Ca2TiO4 (space group I4/mmm) was studied in the RPA on formation and cohesion (on r2SCAN's orbitals), where its cohesive energy by the RPA equals 5.80 eV per atom.

Within r2SCAN+U, Fr2WF6 (space group I4/mmm) is found to have a site moments (W) of 0.92 μB.

Within r²SCAN, ScHf2InN (space group P4/mmm) is found to have a plasma frequency of 3.82 eV, a rms Fermi velocity of 3.96 ×10⁵ m/s, a resistivity times mean free path of 13.9 ×10⁻¹⁶ Ω m², a lowest plasma frequency of 3.58 eV, a highest plasma frequency of 4.24 eV and a resistivity times mean free path along best axis of 11.6 ×10⁻¹⁶ Ω m².

Within LDA, Ca2GeO4 (dicalcium germanate) (space group Fddd) is found to have a hole mass (harmonic mean over directions) of 1.470 m_e.

Interstitial Nb in Nb2Pd3Se8 (space group Pbam) was studied in r2SCAN with HSE06 band edges, where its unpaired electrons (charge +3) equals 2, its unpaired electrons (charge +2) equals 3 and its unpaired electrons (charge 0) equals 3.

Within r2SCAN+U, Na4NiF6 (space group R-3c) is found to have a field gradient Vzz (Ni) of 0.104 ×10²¹ V/m², a field gradient's asymmetry (Ni) of 0.00, a quadrupole coupling size (Ni) of 0.408 MHz, a highest NQR line (Ni) of 0.204 MHz, a field gradient Vzz (F) of 4.92 ×10²¹ V/m² and a field gradient's asymmetry (F) of 0.21.

Ra2LaAmO6 (space group I4/m) was studied in r²SCAN, where its sizes of spin moments (with spin-orbit coupling, Am) equals 3.81 μB.

Within r2SCAN+rVV10, CsCl-type OsAl is found to have a shear modulus of 137 GPa and a Young's modulus of 350 GPa.